DFT results

We ran r2SCAN+rVV10 on Rb₂Mg₂AsP in P4mm and found that its net magnetic moment is 0.00 μB per formula unit.

When CuFe₂O₄ in R3m is calculated with r2SCAN meta-GGA (remark: the magnetic order is undecided), the magnetic moment per formula unit is 0.00 μB.

We ran DFT-LDA on Sr₃Fe₂O₆ in I4/mmm (remark: other calculations of this phase find no net moment) and found that its net magnetic moment per formula unit is 6.89 μB.

When Sc2Mg4Ga3 in Amm2 is calculated with r2SCAN meta-GGA, the net magnetic moment is 0.00 μB/formula unit.

When BaCaRuAlO₆ in F-43m is calculated with DFT-LDA (remark: not the ground state), the net moment is 1.37 μB/formula unit.

We ran r2SCAN meta-GGA on Mn₂Pt₉Ga in P4/mmm and found that its net moment is 9.18 μB per formula unit.

We ran MS-B86bl on CoPt₂Ni₆ in C2/m (remark: another spin order may be lower) and found that its total spin moment is 7.07 μB per formula unit.

We ran optB86b-vdW on ScTeCl in Pmmn and found that its magnetic moment is 0.00 μB per formula unit.

We ran r2SCAN+rVV10 on SrRhF6 in R-3 and found that its magnetic moment is 1.00 μB/formula unit.

We ran r2SCAN meta-GGA on HfNbV₂N₄ in P4/mmm (remark: another spin order may be lower) and found that its magnetic moment per formula unit is 3.92 μB.

We ran r2SCAN+rVV10 on LiTiO(AsO₄) in Pnma and found that its magnetic moment is 0.00 μB per formula unit.

When tetragonal perovskite SrHfO₃ is calculated with r2SCAN meta-GGA, the net magnetic moment is 0.00 μB per formula unit.